r2SCAN gives Ca3UO6 (P21/c) a magnetic moment of 0.00 μB per formula unit.
HSE06 gives Fe2S2ClI (Pmm2) (remark: another spin order may be lower) a magnetic moment of 2.00 μB per formula unit.
r2SCAN+rVV10 gives CoHfS3 (P-3m1) a magnetic moment of 0.00 μB per formula unit.
LDA predicts that Mg3Co2Ga (P4/mmm) (remark: another spin order may be lower) has a magnetic moment of 0.89 μB per formula unit.
r2SCAN predicts that Li2MgSiO4 (I-4) has a magnetic moment of 0.00 μB per formula unit.
PBE gives CeAg2Ga2 (I4/mmm) (remark: another spin order may be lower) a magnetic moment of 1.14 μB per formula unit.
r2SCAN predicts that Bi2RuO6 (C2/c) has a magnetic moment of 0.00 μB per formula unit.
r2SCAN gives Heusler YAu2In a magnetic moment of 0.00 μB per formula unit.